DFT results

With r²SCAN+rVV10, we obtain for monoclinic CsTl7(TeO3)4 (space group Pc, #7) a conventional cell volume (Z = 2) of 975.4 Å³.
Calculations on Cd2At3Br (space group Pmm2) with r²SCAN+rVV10 yield a conventional cell volume (Z = 1) of 243.7 Å³ and a volume per atom of 40.62 Å³.
Calculations on In5Sb3S3 (space group Pmm2) with r2SCAN yield a conventional cell volume (Z = 1) of 366.0 Å³ and a volume per atom of 33.27 Å³.
Calculations on tetragonal Ni2CuSi (space group I4/mmm, #139) with PET-OMat-S (machine-learned potential) yield a conventional cell volume of 88.01 Å³, a number of formula units Z of 2 and a volume per atom of 11.00 Å³.
With r2SCAN, we obtain for hexagonal AcAl11SiO17N2 (space group P6_3mc, #186) a conventional cell volume of 601.0 Å³ and a number of atoms in the cell of 64.
Calculations on hexagonal DyCo3Si2 (space group P6/mmm, #191) with r2SCAN yield a conventional cell volume of 79.80 Å³ and a number of atoms in the cell of 6.
With LAK, we obtain for Y3IrAg2 (space group P-3m1) a conventional cell volume of 140.7 Å³, a number of atoms in the cell of 6 and a volume per atom of 23.45 Å³.
Calculations on RbHS (space group Cmcm) with AM05 yield a conventional cell volume (12 atoms) of 318.9 Å³.
Calculations on cubic Nb3Ru (space group Pm-3n, #223) with MS2 yield a conventional cell volume (8 atoms) of 135.9 Å³ and a volume per atom of 16.99 Å³.
With r2SCAN, we obtain for Sr2ZrSnO6 (space group C2/m) a conventional cell volume of 271.9 Å³ and a number of formula units Z of 2.
Calculations on tetragonal Ti2NiH2 (space group I4/mmm, #139) with rev-vdW-DF2 yield a conventional cell volume of 96.03 Å³ and a number of atoms in the cell of 10.
With r2SCAN, we obtain for orthorhombic Ti6MoAl5 (space group Cmmm, #65) a conventional cell volume of 382.8 Å³ and a number of atoms in the cell of 24.
Calculations on trigonal Zr8Nb2Sb7 (space group P-31m, #162) with PBEsol yield a conventional cell volume of 358.7 Å³ and a number of atoms in the cell of 17.
Calculations on hexagonal HfTiNbSnB5 (space group P-6m2, #187) with r2SCAN yield a conventional cell volume of 202.5 Å³ and a number of formula units Z of 2.
With r2SCAN, we obtain for WC-type TaC a conventional cell volume of 23.12 Å³ and a number of atoms in the cell of 2.
With r2SCAN, we obtain for monoclinic Zn2Cd2SeTe3 (space group C2, #5) a conventional cell volume of 481.4 Å³ and a number of formula units Z of 2.
Calculations on monoclinic Au2N2C2SO (space group Pm, #6) with HSE06+D3 yield a conventional cell volume of 153.5 Å³ and a number of atoms in the cell of 8.
Calculations on CdPbSnS3 (space group Pmn21) with PBEsol yield a conventional cell volume of 277.5 Å³, a number of formula units Z of 2 and a volume per atom of 23.12 Å³.
Calculations on trigonal RbZnGaBr6 (space group P312, #149) with HSE06 yield a conventional cell volume (Z = 1) of 305.5 Å³.
With PET-OMAD-S (machine-learned potential), we obtain for trigonal Ti3Mo2Ge3C8 (space group P3m1, #156) a conventional cell volume (Z = 1) of 200.5 Å³ and a volume per atom of 12.53 Å³.
With r2SCAN, we obtain for tetragonal CsKPb2F6 (space group I-42m, #121) a conventional cell volume of 851.2 Å³, a number of atoms in the cell of 40 and a volume per atom of 21.28 Å³.
With r2SCAN, we obtain for NaFeCoAs2 (space group I-4m2) a conventional cell volume (10 atoms) of 183.0 Å³.
With r²SCAN+rVV10, we obtain for orthorhombic TiRuTeO7 (space group C222_1, #20) a conventional cell volume (Z = 4) of 427.6 Å³.
Calculations on Sr2SeSO6 (space group Pm) with PBEsol yield a conventional cell volume (10 atoms) of 145.1 Å³.